DFT results

compound	symmetry	theory	remark	net magnetic moment [μB/formula unit]
LiY3Te4	I4/mmm	PBEsol	-	0.00
Ta2WVSe8	P3m1	rev-vdW-DF2	doubtful; another spin order may be lower	0.89
Ca2FeOsO6	Cmc21	r2SCAN+U	-	0.00
Fe2Co	P-3m1	LDA	-	6.62